First-principles data

At the a dielectric-dependent hybrid + spin-orbit coupling level, a KTa₀.₅Nb₀.₅O₃/K₀.₅Na₀.₅NbO₃ heterostructure on SrTiO₃(001) shows a hole barrier from the first layer into the second of -0.117 eV, a calculated first layer's gap of 3.38 eV and a calculated second layer's gap of 3.11 eV.
At the HSE06 + spin-orbit coupling level, a SiGe (Ge fraction 0.90625)/Hg₀.₁₂₅Zn₀.₆₈₇₅Cd₀.₁₈₇₅S heterostructure on GaAs(110) shows a hole barrier from the first layer into the second of 1.91 eV, a calculated first layer's gap of 0.745 eV and a calculated second layer's gap of 2.28 eV.
At the a dielectric-dependent hybrid + spin-orbit coupling level, SrTiO3/Ba0.5Sr0.5TiO3 on NdScO3(001) shows a hole barrier from the first layer into the second of -0.0609 eV, a calculated first layer's gap of 3.33 eV and a calculated second layer's gap of 3.18 eV.
According to HSE06 + spin-orbit coupling, an InAlP (In fraction 0.5)/InGaP (In fraction 0.25) heterostructure on GaAs(110) has a hole barrier from the first layer into the second of -0.329 eV, a calculated first layer's gap of 2.168 eV and a calculated second layer's gap of 1.899 eV.